First-principles data

MACE-MPA-0 (machine-learned potential) gives MoSi₄C₅ (#160) (+0.5% equibiaxial strain in (0001)) a mean atomic volume of 11 Å3/atom. PBEsol predicts that BaAg₂GaS₄ (#121) has a mean atomic volume of 22 Å3/atom. r2SCAN predicts that YTiB₄ (#71) has a mean atomic volume of 10 Å3/atom. r²SCAN+D4 predicts that Ce₂CH₂ (#164) has a mean atomic volume of 15 Å3/atom. r2SCAN gives BaIn (#63) a mean atomic volume of 36 Å3/atom. LDA predicts that HfVO4 (I41md) has a mean atomic volume of 11 Å3/atom. MACE-MPA-0 (machine-learned potential) gives Ba₂PdTe (#166) a mean atomic volume of 40 Å3/atom. r2SCAN predicts that Ti₂PdPt₅ (#55) has a mean atomic volume of 15 Å3/atom. r2SCAN predicts that Sr₃PuN₄ (#42) has a mean atomic volume of 18 Å3/atom. EAM (force field) gives Pt₅Ni (#65) a mean atomic volume of 14 Å3/atom. MACE-MPA-0+D3(BJ) (machine-learned potential) predicts that WMo₃Se₈ (#187) has a mean atomic volume of 20 Å3/atom. rev-vdW-DF2 gives NaLiSnS2 (Cmc21) a mean atomic volume of 21 Å3/atom. HSE06+D3(BJ) predicts that Zr3SeTe5 (P3m1) (+1.6% biaxial strain in the (0001) plane) has a mean atomic volume of 28 Å3/atom. HISS predicts that MgHgSe₂ (#31) has a mean atomic volume of 25 Å3/atom. r2SCAN gives Zr₃InN (#167) a mean atomic volume of 18 Å3/atom. SevenNet-l3i5 (machine-learned potential) predicts that ZrMnNi2 (Pmmm) (remark: not the ground state) has a mean atomic volume of 14 Å3/atom.